Simulation summary

At the r²SCAN+rVV10 shifted to the HSE06 gap level, HfPoSe4 (P2/m) shows a theoretical absorption threshold measured from the band-gap energy of 0.26 eV, an energy at which direct absorption first reaches 10 per micrometre of 2.20 eV, a direct optical absorption coefficient α at λ = 589 nm of 5.3 per μm and a η_max of an ideal 0.5 μm thick solar cell (direct transitions only) of 22.5 %.
According to DFT-r2SCAN, Cu₃Rh₂ (#166) (using the Au₂Cu₃ cell parameters) has a net magnetization of 0.44 μB per atom.
According to DFT-r2SCAN, La3Pd3Al (Cmcm) has an Im ε_inter at ħω = 0.5 eV of 83, an Im ε_inter at ħω = 0.75 eV of 59, an Im ε_inter at ħω = 1 eV of 49, an Im ε_inter at ħω = 1.25 eV of 35, an Im ε_inter at ħω = 1.5 eV of 24 and an Im ε_inter at ħω = 2 eV of 14.
According to DFT-r2SCAN, ScSr₂TeO₆ (#148) has a ρ_calc of 5.44 g/cm³.
At the DFT-r2SCAN level, In₃MgBa₄ (#123) shows a volume magnetization μ0M of 0.014 T and a spin polarization P at the Fermi energy of -24 %.
At the DFT-r2SCAN level, Rh₃B (#63) shows a volume magnetization μ0M of 0.30 T and a spin polarization P at the Fermi energy of 4 %.
According to r²SCAN+U, Mo₂FeRbO₈ (#147) has a ΔEf of -1.99 eV atom⁻¹.
According to r²SCAN+rVV10, non-crystalline Ge₄₄Se₃₈Te₁₈ (remark: a learned potential made the glass; its conductivities tend to be high) has a minimum thermal conductivity κ_min at 300 K from the Cahill model of 0.31 W/mK, a Cahill-Pohl lower limit to the thermal conductivity at high T of 0.32 W/mK, a longitudinal sound speed cL of 2.58 km/s and a shear wave speed of 1.42 km/s.